Pd₆Ag₃Ga (P2₁/m)
functional: DFT-r2SCAN
resistivity times mean free path along worst axis: 17.9 ×10⁻¹⁶ Ω m²

Ni₃Bi₂Se₂ (I2₁3), neutral Se vacancy, calculated in a cell of 28 atoms
functional: DFT-PBEsol
density of states within about 0.4 eV of the Fermi level: 0.456 states/eV per atom

double perovskite Ba₂NiMoO₆, temperature: 600 K
functional: r2SCAN+U
cubic forces at classical thermal displacements percent of harmonic: 22
four phonon percent of heat carrying phonons scattering: 14
tunnelling percent of conductivity: 12

BaSrZrS4 (I4mm)
functional: r2SCAN+rVV10
formation energy: -2.17 eV/atom

Hf₆Bi₂As (P6̄2m), in the Hf₆Sb₂As lattice
functional: r2SCAN+SOC
density of states within about 0.2 eV of the Fermi level: 0.650 states/eV per atom

Ir₃Zn (Pmmm)
functional: SevenNet-0 (machine-learned potential)
lowest optical phonon at the zone centre (negative if imaginary): 67.50 cm⁻¹

SrAl2Ge2 (P-3m1)
functional: HSE06 with spin–orbit coupling
undoped Seebeck coefficient (300 K): -75 μV/K
undoped Seebeck coefficient (600 K): -82 μV/K
undoped Seebeck coefficient (900 K): -85 μV/K

Rb₃HfS₃ (C2/m)
functional: r2SCAN+rVV10
electron density of states mass: 1.2 m_e
effective density of conduction states at 300 K: 3.3e+19 per cm³
distance to the next conduction band: 0.22 eV
hole mass: 1.1 m_e
hole density of states mass: 2.9 m_e
effective density of valence states at 300 K: 1.2e+20 per cm³

W2Co3Cu (R-3m)
functional: PBEsol+DMFT
largest lasting moment of a d shell in the paramagnet: 0.491 μB
largest instantaneous moment of a d shell: 1.540 μB
mass enhancement of the quasiparticles: 1.552

quadruple perovskite YCu3Fe4O12 (Im-3), (100) surface, ending in half a plane of Fe over 2 O
functional: r2SCAN+U
moment within spheres of topmost atoms (Fe): 3.65 μB

BeSnAsP (Cc), (11-1) surface
functional: DFT-r2SCAN
remark: may be polar
surface energy: 1.03 J/m2

ZrMn₃P₂ (C2/m)
functional: DFT-r2SCAN
mean Bader charge (Zr): 1.62 e
mean Bader charge (Mn): 0.39 e
mean Bader charge (P): -1.39 e

YAsTe (Pnma)
functional: r2SCAN with spin–orbit coupling
remark: The undoped crystal's own electrons and holes change the coefficient by 10 μV/K or more up to 10²¹ per cm³ at 300 K, up to 10²¹ at 600 K and up to 10²¹ at 900 K, and the second set's often at heavier doping and lower temperature too. Those values, of which some even have their sign reversed, hang on the overlap, and on giving electrons and holes the same relaxation time. r2SCAN can close a real gap. HSE06 gives these bands no gap
undoped Seebeck coefficient with scattering by density of states (300 K): -71 μV/K
undoped Seebeck coefficient with scattering by density of states (600 K): -91 μV/K
undoped Seebeck coefficient with scattering by density of states (900 K): -91 μV/K

PbZrO3 (R-3), electrons
functional: HSE06 with spin–orbit coupling
highest power factor over relaxation time (300 K): 25 ×10¹⁰ W/(m K² s)
highest power factor over relaxation time (600 K): 45 ×10¹⁰ W/(m K² s)
highest power factor over relaxation time (900 K): 52 ×10¹⁰ W/(m K² s)

PtNO₂F₆ (Cmmm), at 1.5 gigapascals
functional: HSE06+D3(BJ)
lowest optical phonon at the zone centre (negative if imaginary): -662.6 cm⁻¹

Au₂CuZrTe₄ (I4̄2m)
functional: PET-MAD-S 1.6 (machine-learned potential)
volume: 30.2 Å³/atom